r²SCAN predicts that monoclinic molybdenum diarsenide (C2/m, No. 12) has an elastic stiffness C44 of 103 GPa, an elastic stiffness C55 of 93.4 GPa, an elastic stiffness C66 of 90.9 GPa, an elastic stiffness C15 of -7.4 GPa, an elastic stiffness C25 of -2.3 GPa and an elastic stiffness C35 of 10.7 GPa.
r²SCAN gives orthorhombic Pt₂YLa (Amm2, No. 38) a σ_abs/V for a small spherical nanoparticle in water at λ = 400–700 nm of 14 μm²/μm³ and a σ_abs/V for a small spherical nanoparticle in water at λ = 700–1350 nm of 10 μm²/μm³.
PET-OMat-S (machine-learned potential) predicts that Ca4As2ClI (R-3m) (remark: without LO-TO splitting) has an ω_max(Γ) of 231 cm^-1.
r²SCAN predicts that rhombohedral Al₃PtPd₃Si (R3, No. 146) has a D_calc of 9.07 g/cm³, a formation energy with respect to competing phases of 18 meV/atom, a crystal binding energy relative to isolated atoms of 5.05 eV/atom and a DOS at the Fermi level of 0.22 per eV per atom.